DFT results

Compound & Symmetry & Theory & Result \\
\hline
V-Pt-Ga compound VPtGa & F$\bar{4}$3m & SCAN & unit cell volume 195.2 Å³; number of atoms in the cell 12 \\
AsGeW & C2/m & DFT (LDA) & unit cell volume 195.1 Å³; number of atoms in the cell 12; volume per atom 16.26 Å³ \\
CsHS & I4/m & r2SCAN+rVV10 & unit cell volume (Z = 8) 604.1 Å³ \\
Cd3Ga3Sb3SeS2 & Cm & r2SCAN+rVV10+SOC & cell volume (24 atoms) 654.8 Å³ \\
HfSe2 & P63/mmc & optB88-vdW & volume of the conventional unit cell 153.9 Å³; number of atoms in the cell 6 \\
Hf-Zr-Mn-Zn compound Hf$_{4}$Zr$_{2}$MnZn$_{5}$ & Cm & DFT-r2SCAN & cell volume (24 atoms) 420.9 Å³ \\
SbSeTeTl & R3m & r2SCAN+rVV10 & unit cell volume (hexagonal axes) 370.1 Å³; number of atoms in the cell 12; volume per atom 30.84 Å³ \\
AsCoNdO & P4/nmm & DFT-PBEsol & cell volume (Z = 2) 123.4 Å³ \\
lithium nickel oxide Li$_{6}$NiO$_{4}$ & Pmmn & r2SCAN+U & volume of the unit cell (22 atoms) 194.3 Å³ \\
Sr-Zn-Ag compound SrZn$_{2}$Ag & P4/mmm & DFT-r2SCAN & conventional cell volume 86.57 Å³; number of atoms in the cell 4; volume per atom 21.64 Å³ \\
Sr-In compound SrIn$_{2}$ & P6/mmm & DFT-r2SCAN & unit cell volume 93.18 Å³; number of atoms in the cell 3 \\
TaTi2VO8 & Pmmm & DFT-r2SCAN & unit cell volume 129.2 Å³; number of atoms in the cell 12 \\